First-principles data

Sn₂Au₃Ge₂ (space group C2/m) was studied in r2SCAN, where its plasma frequency equals 5.61 eV, its rms Fermi velocity equals 8.90 ×10⁵ m/s, its resistivity times mean free path equals 14.8 ×10⁻¹⁶ Ω m², its lowest plasma frequency equals 4.99 eV, its highest plasma frequency equals 6.27 eV and its resistivity times mean free path along best axis equals 12.5 ×10⁻¹⁶ Ω m². ZnTa₄Si (space group I422) was studied in r2SCAN, where its plasma frequency equals 3.96 eV, its rms Fermi velocity equals 4.33 ×10⁵ m/s, its resistivity times mean free path equals 13.9 ×10⁻¹⁶ Ω m², its lowest plasma frequency equals 3.29 eV, its highest plasma frequency equals 5.03 eV and its resistivity times mean free path along best axis equals 9.34 ×10⁻¹⁶ Ω m². CaIr4Ge2 (space group P42/mnm) was studied in r2SCAN, where its plasma frequency equals 3.21 eV, its rms Fermi velocity equals 4.37 ×10⁵ m/s, its resistivity times mean free path equals 22.0 ×10⁻¹⁶ Ω m², its lowest plasma frequency equals 3.02 eV, its highest plasma frequency equals 3.57 eV and its resistivity times mean free path along best axis equals 17.0 ×10⁻¹⁶ Ω m². Within r2SCAN+rVV10, ScCsCl₃ (space group P6₃/mmc) is found to have a plasma frequency of 2.24 eV, a rms Fermi velocity of 3.89 ×10⁵ m/s, a resistivity times mean free path of 54.2 ×10⁻¹⁶ Ω m², a lowest plasma frequency of 0.76 eV, a highest plasma frequency of 3.73 eV and a resistivity times mean free path along best axis of 24.8 ×10⁻¹⁶ Ω m². Within r2SCAN, UY₄As₅ (space group I4/m) is found to have a plasma frequency of 2.34 eV, a rms Fermi velocity of 4.33 ×10⁵ m/s, a resistivity times mean free path of 43.9 ×10⁻¹⁶ Ω m², a lowest plasma frequency of 2.30 eV, a highest plasma frequency of 2.42 eV and a resistivity times mean free path along best axis of 38.7 ×10⁻¹⁶ Ω m². Mg2Rh5SnSi2 (space group P4/mbm) was studied in r2SCAN, where its plasma frequency equals 3.25 eV, its rms Fermi velocity equals 5.13 ×10⁵ m/s, its resistivity times mean free path equals 25.4 ×10⁻¹⁶ Ω m², its lowest plasma frequency equals 2.06 eV, its highest plasma frequency equals 4.82 eV and its resistivity times mean free path along best axis equals 12.4 ×10⁻¹⁶ Ω m². Within r2SCAN, Nb6O (space group C2/m) is found to have a plasma frequency of 3.76 eV, a rms Fermi velocity of 3.78 ×10⁵ m/s, a resistivity times mean free path of 14.5 ×10⁻¹⁶ Ω m², a lowest plasma frequency of 3.20 eV, a highest plasma frequency of 4.49 eV and a resistivity times mean free path along best axis of 10.4 ×10⁻¹⁶ Ω m². Within r2SCAN, Zn₂Au₆Cu (space group C2/m) is found to have a plasma frequency of 7.52 eV, a rms Fermi velocity of 12.1 ×10⁵ m/s, a resistivity times mean free path of 10.9 ×10⁻¹⁶ Ω m², a lowest plasma frequency of 6.80 eV, a highest plasma frequency of 8.11 eV and a resistivity times mean free path along best axis of 9.35 ×10⁻¹⁶ Ω m². Within r2SCAN, Mg₄ScY₅ (space group P4/mmm) is found to have a plasma frequency of 1.87 eV, a rms Fermi velocity of 2.03 ×10⁵ m/s, a resistivity times mean free path of 32.4 ×10⁻¹⁶ Ω m², a lowest plasma frequency of 0.96 eV, a highest plasma frequency of 2.18 eV and a resistivity times mean free path along best axis of 23.8 ×10⁻¹⁶ Ω m². SnDy₃C (space group Pm3̄m) was studied in r2SCAN, where its plasma frequency equals 3.30 eV, its rms Fermi velocity equals 4.93 ×10⁵ m/s and its resistivity times mean free path equals 22.4 ×10⁻¹⁶ Ω m². PtW₃Ta₄ (space group Pmmm) was studied in r2SCAN, where its plasma frequency equals 4.48 eV, its rms Fermi velocity equals 4.99 ×10⁵ m/s, its resistivity times mean free path equals 13.3 ×10⁻¹⁶ Ω m², its lowest plasma frequency equals 4.30 eV, its highest plasma frequency equals 4.63 eV and its resistivity times mean free path along best axis equals 11.8 ×10⁻¹⁶ Ω m². MgPtCuIn (space group F-43m) was studied in r2SCAN, where its plasma frequency equals 7.99 eV, its rms Fermi velocity equals 11.9 ×10⁵ m/s and its resistivity times mean free path equals 9.20 ×10⁻¹⁶ Ω m². ZnPt₇Si₂ (space group I4/mmm) was studied in r2SCAN, where its plasma frequency equals 3.94 eV, its rms Fermi velocity equals 4.71 ×10⁵ m/s, its resistivity times mean free path equals 17.1 ×10⁻¹⁶ Ω m², its lowest plasma frequency equals 3.78 eV, its highest plasma frequency equals 4.02 eV and its resistivity times mean free path along best axis equals 16.9 ×10⁻¹⁶ Ω m². Within r2SCAN, In₂Ag₃SbSe₆ (space group P3̄m1) is found to have a plasma frequency of 1.70 eV, a rms Fermi velocity of 4.27 ×10⁵ m/s, a resistivity times mean free path of 79.1 ×10⁻¹⁶ Ω m², a lowest plasma frequency of 0.87 eV, a highest plasma frequency of 2.00 eV and a resistivity times mean free path along best axis of 56.9 ×10⁻¹⁶ Ω m². Within r2SCAN, Zn₅MoZr₆ (space group Cmmm) is found to have a plasma frequency of 2.55 eV, a rms Fermi velocity of 2.62 ×10⁵ m/s, a resistivity times mean free path of 21.4 ×10⁻¹⁶ Ω m², a lowest plasma frequency of 1.96 eV, a highest plasma frequency of 2.83 eV and a resistivity times mean free path along best axis of 17.6 ×10⁻¹⁶ Ω m². Within r2SCAN, Pd₅LaSrGe₂ (space group P4/mmm) is found to have a plasma frequency of 4.58 eV, a rms Fermi velocity of 4.94 ×10⁵ m/s, a resistivity times mean free path of 13.0 ×10⁻¹⁶ Ω m², a lowest plasma frequency of 4.33 eV, a highest plasma frequency of 4.70 eV and a resistivity times mean free path along best axis of 12.1 ×10⁻¹⁶ Ω m². Within r2SCAN, GaCo₄Sc₄ (space group C2/m) is found to have a plasma frequency of 1.69 eV, a rms Fermi velocity of 1.59 ×10⁵ m/s, a resistivity times mean free path of 30.2 ×10⁻¹⁶ Ω m², a lowest plasma frequency of 1.43 eV, a highest plasma frequency of 1.92 eV and a resistivity times mean free path along best axis of 24.9 ×10⁻¹⁶ Ω m². Within r2SCAN, In₄PdCa (space group Cmcm) is found to have a plasma frequency of 5.24 eV, a rms Fermi velocity of 8.93 ×10⁵ m/s, a resistivity times mean free path of 16.7 ×10⁻¹⁶ Ω m², a lowest plasma frequency of 4.45 eV, a highest plasma frequency of 6.02 eV and a resistivity times mean free path along best axis of 13.2 ×10⁻¹⁶ Ω m². Within r2SCAN+rVV10, Y6Ge2SbTe3 (space group C2/m) is found to have a plasma frequency of 2.94 eV, a rms Fermi velocity of 6.83 ×10⁵ m/s, a resistivity times mean free path of 39.5 ×10⁻¹⁶ Ω m², a lowest plasma frequency of 2.66 eV, a highest plasma frequency of 3.16 eV and a resistivity times mean free path along best axis of 34.5 ×10⁻¹⁶ Ω m². Within r2SCAN, ZnLiGe (space group P6̄m2) is found to have a plasma frequency of 3.98 eV, a rms Fermi velocity of 8.03 ×10⁵ m/s, a resistivity times mean free path of 25.5 ×10⁻¹⁶ Ω m², a lowest plasma frequency of 2.46 eV, a highest plasma frequency of 4.55 eV and a resistivity times mean free path along best axis of 20.0 ×10⁻¹⁶ Ω m². Within r2SCAN, TaMgB₄ (space group Immm) is found to have a plasma frequency of 5.56 eV, a rms Fermi velocity of 7.93 ×10⁵ m/s, a resistivity times mean free path of 13.2 ×10⁻¹⁶ Ω m², a lowest plasma frequency of 4.14 eV, a highest plasma frequency of 6.38 eV and a resistivity times mean free path along best axis of 10.1 ×10⁻¹⁶ Ω m². Within r2SCAN, HfFe6Sn6 (space group P6/mmm) is found to have a plasma frequency of 1.23 eV, a rms Fermi velocity of 2.09 ×10⁵ m/s, a resistivity times mean free path of 83.3 ×10⁻¹⁶ Ω m², a lowest plasma frequency of 1.16 eV, a highest plasma frequency of 1.36 eV and a resistivity times mean free path along best axis of 71.4 ×10⁻¹⁶ Ω m². Within r2SCAN+rVV10, Bi₂Au₂SrBa (space group P3̄m1) is found to have a plasma frequency of 1.29 eV, a rms Fermi velocity of 6.76 ×10⁵ m/s, a resistivity times mean free path of 214 ×10⁻¹⁶ Ω m², a lowest plasma frequency of 0.55 eV, a highest plasma frequency of 1.53 eV and a resistivity times mean free path along best axis of 156 ×10⁻¹⁶ Ω m². Within r2SCAN, AlInCaSr (space group F4̄3m) is found to have a plasma frequency of 5.40 eV, a rms Fermi velocity of 8.15 ×10⁵ m/s and a resistivity times mean free path of 14.7 ×10⁻¹⁶ Ω m².